Simulation summary

| Formula | Symmetry | Method | Result |
|---|---|---|---|
| Ti2H3Se | P-3m1 | r2SCAN | cell volume V (12 atoms) 130.3 Å³ |
| Sc<sub>2</sub>Y<sub>2</sub>GaN<sub>5</sub> | R-3m | r2SCAN | unit cell volume (hexagonal axes, Z = 3) 367.8 Å³ |
| K2Ti2F4BrCl3 | I4mm | PBEsol | unit cell volume (24 atoms) 506.0 Å³; volume per atom 21.08 Å³ |
| CaPd2Al3 | P6/mmm | r2SCAN | volume of the unit cell (6 atoms) 107.4 Å³ |
| Sc3C2F | P-3m1 | MACE-MPA-0 (machine-learned potential) | volume of the unit cell 77.27 Å³; number of atoms in the cell 6 |
| Li<sub>9</sub>NO<sub>3</sub> | Pm-3m | PBEsol | volume of the unit cell (13 atoms) 106.4 Å³; volume per atom 8.186 Å³ |
| Rh<sub>2</sub>SnAs | Pmn2<sub>1</sub> | r2SCAN | unit cell volume 135.4 Å³; number of formula units Z 2; volume per atom 16.92 Å³ |
| Tl<sub>2</sub>AlBO<sub>4</sub> | R3 | HSE06 | unit-cell volume (hexagonal axes) 310.3 Å³; number of atoms in the cell 24 |
| CsRb<sub>3</sub>CaCr<sub>3</sub>Br<sub>6</sub>Cl<sub>6</sub> | P1 | r²SCAN+rVV10 | cell volume (Z = 1) 578.2 Å³ |
| PdPt<sub>4</sub>SnP | P4/mmm | r2SCAN | cell volume 110.5 Å³; number of formula units Z 1 |
| Ni<sub>2</sub>IrPt | P4/mmm | r2SCAN | unit cell volume (4 atoms) 51.16 Å³ |
| GdLuO<sub>3</sub> | C2 | r2SCAN | cell volume V 1184 Å³; number of atoms in the cell 80 |